First-principles data

Cr2CoGe in F-43m, cubic was studied in SevenNet-0 (machine-learned potential), where its unit cell volume equals 192.2 Å³ and its number of atoms in the cell equals 16. Within r²SCAN, W2TiSiC4 in P3m1 is found to have a unit cell volume (8 atoms) of 97.82 Å³.